Computed values

r2SCAN+U run on ZnMnIn2F6 (zinc manganese indium fluoride) (space group Fm-3m, #225) finished: Neel temperature = 2.2 K, mean field temperature = 5.5 K, Curie Weiss temperature = -15 K, magnon bandwidth = 1.1 meV, fastest magnon speed = 0.70 km/s, slowest magnon speed = 0.14 km/s
r2SCAN+rVV10 run on SbSe2 (space group C2/m) finished: layer ionisation energy = 5.25 eV, layer electron affinity = 3.90 eV, layer thickness between outermost nuclei = 3.17 Å, layer spacing in the crystal = 4.97 Å, shortest contact between layers = 3.42 Å
r2SCAN+SOC run on RbK2Mn2F7 (rubidium potassium manganese fluoride) (space group I4/mmm, #139) finished: magnetic anisotropy constant = 0.032 MJ/m³, magnetic anisotropy energy = 0.019 meV per magnetic atom
r2SCAN run on Zn-In-Ga compound Zn2InGa5 (space group Immm, #71) finished: elastic constant (C11) = 69.1 GPa, elastic constant (C12) = 50.7 GPa, elastic constant (C13) = 36.8 GPa, elastic constant (C22) = 85.0 GPa, elastic constant (C23) = 54.5 GPa, elastic constant (C33) = 79.0 GPa
r2SCAN run on Hf2ZnSi2 (hafnium zinc silicide) (space group C2/m, #12) finished: states at the Fermi level = 0.24 per eV per atom
r2SCAN+rVV10 run on Pb3Te2S (space group Immm, #71) finished: volume = 31.5 Å³ per atom
r2SCAN run on Sr2Be2SnO6 (strontium beryllium tin oxide) (space group R-3m, #166) finished: energy above hull = 65 meV/atom, cohesive energy = 5.56 eV/atom, density = 5.05 g/cm³, formation energy with spin-orbit coupling = -2.697 eV/atom
r2SCAN run on LiNi2Pd9Te2 (lithium nickel palladium telluride) (space group P4/mmm, #123) (remark: the magnetic order is undecided) finished: largest atomic moment = 1.28 μB, magnetisation = 0.11 T, size of the spin polarisation at Fermi level = 10 %
r2SCAN run on Zr-Rh-Cu compound Zr2RhCu (space group P2_1/m, #11) finished: electrons per atom (filled shells, Zr 4d) = 3.0, band centre from the Fermi level (filled shells, Zr 4d) = -2.26 eV, electrons per atom (filled shells, Rh 4d) = 8.3, band centre from the Fermi level (filled shells, Rh 4d) = -3.14 eV, electrons per atom (filled shells, Cu 3d) = 9.6, band centre from the Fermi level (filled shells, Cu 3d) = -3.63 eV
r2SCAN+rVV10 with HSE06 band edges run on Al2SiTe (space group I-42d, #122), Mn_{Al} defect (remark: further charges may be stable) finished: transition level above valence band (0/-1) = 0.78 eV, transition level below conduction band (0/-1) = 0.80 eV
r2SCAN run on NbCoB (niobium cobalt boride) (space group P-62m, #189) finished: magnetic moment = 0.00 μB per atom
r2SCAN+rVV10 run on Cu3Ga2P4 (copper gallium phosphide) (space group Pm, #6) finished: density = 4.91 g/cm³, energy above competing phases = 200 meV/atom, cohesive energy = 3.73 eV/atom, states at Fermi level = 0.03 per eV per atom